Simulation summary

LiAg(BF4)2 (space group P-3m1) was studied in r²SCAN, where its zz component of the Li electric-field-gradient tensor in its principal axis system equals 0.047 ×10²¹ V/m², its asymmetry parameter η of the Li EFG tensor equals 0.00, its size of the Li NMR quadrupolar coupling C_Q equals 0.046 MHz, its max. NQR freq. (Li) equals 0.023 MHz, its zz component of the Ag electric-field-gradient tensor in its principal axis system equals -3.21 ×10²¹ V/m² and its asymmetry parameter η of the Ag EFG tensor equals 0.00.

N on O's site in ScOCl (space group Pmmn) was studied in r2SCAN+rVV10 with HSE06 band edges, where its zero-phonon line for electron capture in charge state 0 equals 4.22 eV, its reorganization energy for electron capture by the q = 0 defect equals 1.07 eV, its average phonon energy for electron capture in charge state 0 equals 53 meV, its lower limit of the Huang-Rhys parameter for electron capture at q = 0 equals 20.0 and its luminescence band maximum for radiative capture of an electron by the defect with charge 0 equals 3.16 eV.

CoPd2Te2 (space group Ibam) was studied in r²SCAN, where its shortest Co–Te bond length equals 2.47 Å and its shortest Pd–Te bond length equals 2.65 Å.

Within r2SCAN+rVV10, tetragonal Cu₂ZnGeSe₄ (001) with a trigonal Ti₂O (011̄1) overlayer is found to have a shortest nearest-neighbor distance across the interface of 2.42 Å and an interface dipole Δ of -1.16 eV.

Y₃AlS₆ (yttrium aluminum sulfide) (space group Cmc2₁) was studied in r²SCAN, where its centre wavenumber of the strongest Raman band equals 86 1/cm, its percentage contribution of the strongest mode to the total integrated Raman intensity equals 9, its Raman scattering efficiency of the most intense mode equals 110 ×10⁻⁹ per cm per sr, its spectrally integrated Raman efficiency (all bands) equals 1200 ×10⁻⁹ per cm per sr and its Tr(ε_∞)/3 equals 5.68.

C₃H₄N₆O (space group P2₁/c) was studied in r2SCAN+rVV10, where its electron effective mass equals 5.00 m_0.

LaCuGaAl₂ intermetallic (space group Imm2) was studied in r²SCAN, where its energy width ΔE of the hyperbolic window equals 0.00 eV and its mean ε2 over 800–2500 nm (interband only, no Drude term) equals 36.

Within r²SCAN, Zr₆FeGa₂ intermetallic (space group P6̄2m) is found to have a Curie–Weiss temperature of 210 K.

Mg₂In₅Ga₂ intermetallic (space group P1̄) was studied in r²SCAN, where its energy width ΔE of the hyperbolic window equals 0.00 eV and its mean ε2 over 800–2500 nm (interband only, no Drude term) equals 78.

BaPt₂S₄ (barium platinum sulfide) (space group P2₁/m) (at 300 K) was studied in r²SCAN, where its median speed of the phonons responsible for heat conduction along the hardest heat-flow direction equals 1.3 km s⁻¹ and its median phonon lifetime (heat-carrying modes, minimum-κ direction) equals 28 ps.

Within AM05, ZrRuS (space group F-43m) is found to have a formation energy per atom of -0.60 eV/atom.

Within HSE06, SnCsBO₃ (space group P2₁3) is found to have a calculated smallest direct gap of 4.59 eV, a calculated electronic band gap E_g with SOC included of 4.33 eV and a calculated minimum vertical band gap in the presence of SOC of 4.57 eV.